Crystal, Space group, System, Method, Remark, Result
orthorhombic NdLuSc2O6, Pmc21, -, Slack's formula on r2SCAN's elastic constants, -, "κ_L (Slack, 300 K) 7.3 W m-1 K-1"
monoclinic Sr2AuAsO6, C2/m, -, HSE06 hybrid DFT, -, E_f -1.74 eV per atom
orthorhombic NbTe5, Cmcm, -, r2SCAN+rVV10, -, mean atoms-in-molecules (AIM) charge on Nb 1.27 e; mean atoms-in-molecules (AIM) charge on Te -0.25 e
hexagonal LaPt2In, P63/mmc, -, r2SCAN meta-GGA, -, elastic constant C11 172 GPa; elastic constant C12 107 GPa; elastic constant C13 72.8 GPa; elastic constant C33 129 GPa; elastic constant C44 37.5 GPa
orthorhombic Mg3PdAu, Cmcm, -, r2SCAN meta-GGA, -, cell volume per atom 17.4 A^3/atom
tetragonal CoRu3Pd4Si4, I-42m, -, GGA-PBEsol, doubtful: the cell and its end members may not have kept one structure, "energy of mixing ΔE_mix (reference states: CoPdSi and RuPdSi, both in space group P4/nmm) 5.493 meV atom⁻¹"
monoclinic U2(C2O4)F6·2H2O, C2/c, at 300 K, r2SCAN+U, -, κ_L along a 2.2 W m-1 K-1; LTC along the b-axis 1.6 W m-1 K-1; κ_lat (c axis) 2.8 W m-1 K-1
cubic La4PdGa12, Im-3m, -, r2SCAN meta-GGA, -, n(La 5d) per atom summed over filled states 2.4; normalized first moment of the occupied La 5d projected density of states about E_F -2.47 eV; n(La 4f) per atom summed over filled states 0.2; normalized first moment of the occupied La 4f projected density of states about E_F -1.45 eV; n(Pd 4d) per atom summed over filled states 9.2; normalized first moment of the occupied Pd 4d projected density of states about E_F -3.24 eV
trigonal SrV2O6, P-31m, holes in the valence band, r2SCAN + spin-orbit coupling, -, maximum S²σ/τ at 300 K 28 ×10¹⁰ W/(m K² s); maximum S²σ/τ at 600 K 48 ×10¹⁰ W/(m K² s); maximum S²σ/τ at 900 K 55 ×10¹⁰ W/(m K² s)
monoclinic PtPd5(010) slab, C2/m, 4.1 Å film, optB86b-vdW, -, DOS near E_F (about ±0.2 eV) 2.812 states/eV per atom
monoclinic BaTi2F10, C2/c, -, r2SCAN meta-GGA, -, m*_h (∥ [10−1]) 15 m_0
Sr2MnHfO6, C2/m, at 600 K, r2SCAN+U, -, phonon thermal conductivity in the a direction inside one 100 nm grain 2.3 W m-1 K-1; lattice thermal conductivity along the b axis within a single 100 nm grain 2.3 W m-1 K-1; c-axis lattice thermal conductivity of a single 100 nm grain 2.5 W m-1 K-1
rhombohedral Na2LiAu3C6, R32, -, DD-RSH-CAM, -, calculated band gap 3.59 eV
monoclinic Ca2Ru2Si2B, C2/m, -, r2SCAN meta-GGA, -, intraband plasma frequency 3.13 eV; r.m.s. Fermi speed 4.62 ×10⁵ m/s; ρ_0 × λ 23.9 ×10⁻¹⁶ Ω m²; min. plasma freq. 2.31 eV; largest principal plasma frequency 3.54 eV; resistivity–mean free path product along the best axis 18.9 ×10⁻¹⁶ Ω m²
monoclinic Tl5Ce2F12, C2/m, -, r2SCAN+U, -, n(Tl 6s) per atom summed over filled states 1.8; normalized first moment of the occupied Tl 6s projected density of states about E_F -3.96 eV; n(Tl 6p) per atom summed over filled states 0.4; normalized first moment of the occupied Tl 6p projected density of states about E_F -4.59 eV; n(Ce 5d) per atom summed over filled states 1.1; normalized first moment of the occupied Ce 5d projected density of states about E_F -5.29 eV
SnGe2Cl6, C2/c, -, r2SCAN+rVV10, -, cell volume per atom 27.4 A^3/atom
hexagonal Pd2Si(11-21) on trigonal GaPO4(10-10), -, -, r2SCAN+rVV10, this method failed a lab check: work of separation, W_sep 0.757 J/m2
trigonal Ti3Nb2Sb, P-3m1, -, r2SCAN meta-GGA, -, density 7.02 g/cm^3; decomposition energy (negative if stable) 42 meV atom⁻¹; crystal binding energy relative to isolated atoms 5.16 eV per atom; electronic DOS g(E_F) 0.67 per eV per atom
tetragonal Ta2MoIr, P4/mmm, -, r2SCAN meta-GGA, -, V_zz(Mo) -6.14 ×10²¹ V/m²; asymmetry parameter of the electric field gradient at Mo 0.00
orthorhombic RbLiHgTe2, Cmme, -, rev-vdW-DF2, -, average electron effective mass 0.26 m_0
MoO3, P4/nmm, holes, r2SCAN + spin-orbit coupling, "The undoped crystal's own electrons and holes change the coefficient by 10 μV/K or more up to 10²⁰ per cm³ at 300 K, up to 10²⁰ at 600 K and up to 10²¹ at 900 K, and the second set's often at heavier doping and lower temperature too. Those values, of which some even have their sign reversed, hang on the gap, and on giving electrons and holes the same relaxation time. r2SCAN usually makes a gap too narrow. HSE06 gives these bands a gap of 0.82 eV", "Seebeck coefficient (1e+18 cm⁻³ doping, 600 K) -122 μV K⁻¹; Seebeck coefficient (1e+19 cm⁻³ doping, 600 K) -116 μV K⁻¹; Seebeck coefficient (1e+20 cm⁻³ doping, 600 K) -15 μV K⁻¹; Seebeck coefficient (1e+21 cm⁻³ doping, 600 K) 117 μV K⁻¹"
monoclinic Hg2MnF8, C2/m, -, r2SCAN + spin-orbit coupling, -, spin contribution to the magnetization 0.24 T
tetragonal CuGa3As2Te2, P-4m2, -, "the study of doping limits (r2SCAN+rVV10, against HSE06's band edges)", -, n-type Fermi-level pinning position below the conduction band edge 0.411 eV; p-type pinning level E_pin − E_VBM -0.41 eV
monoclinic Ag3OsCl2F6, C2/m, -, r2SCAN meta-GGA, -, V_zz(Cl) -7.74 ×10²¹ V/m²; asymmetry parameter of the electric field gradient at Cl 0.99; modulus of the chlorine nuclear quadrupole coupling e²Qq/h 15.3 MHz; highest-frequency Cl NQR line 8.81 MHz
monoclinic Rb2PbSbH, P21/m, -, r2SCAN+rVV10, -, V_zz(Pb) 26.4 ×10²¹ V/m²; asymmetry parameter of the electric field gradient at Pb 0.70; V_zz(Sb) -19.7 ×10²¹ V/m²; asymmetry parameter of the electric field gradient at Sb 0.32; modulus of the antimony nuclear quadrupole coupling e²Qq/h 259 MHz; highest-frequency Sb NQR line 76.1 MHz
Tb6OsI10, P-1, -, r2SCAN+rVV10, -, vibrational free energy at 50 K 15 meV atom⁻¹; vibrational free energy at 100 K 6 meV atom⁻¹; vibrational free energy at 200 K -28 meV atom⁻¹; vibrational free energy at 298 K -73 meV atom⁻¹; vibrational free energy at 600 K -257 meV atom⁻¹; vibrational free energy at 1000 K -560 meV atom⁻¹
orthorhombic Ti3RhSi3, Cmcm, -, r2SCAN meta-GGA, -, mean atoms-in-molecules (AIM) charge on Ti 1.35 e; mean atoms-in-molecules (AIM) charge on Rh -1.62 e; mean atoms-in-molecules (AIM) charge on Si -0.81 e
KWO2F3, Imma, -, r2SCAN shifted to the HSE06 gap, -, n_∞ 1.64; high-frequency relative permittivity 2.68; refractive index n (λ = 589 nm) 1.66; long-wavelength birefringence 0.215; 589 nm birefringence 0.234; Abbe no. 44
tetragonal Ca2IrH5, I4mm, -, r2SCAN meta-GGA, -, hole effective mass in the ab plane 1.4 m_0; effective hole mass along the crystallographic c axis 1.2 m_0
α-Al(111) on monoclinic InTaO4(110), -, -, r2SCAN+rVV10, -, shortest film–substrate distance 1.86 angstrom; interface dipole potential step ΔV 0.69 eV
monoclinic Pb5TeO8, P21/c, -, r2SCAN meta-GGA, -, shortest Te–O bond length 1.90 angstrom; shortest Pb–O bond length 2.21 angstrom
pyrite-type GeN2, Pa-3, +0.5% biaxial strain in the (001) plane, HSE06 hybrid DFT, -, calculated band gap 3.76 eV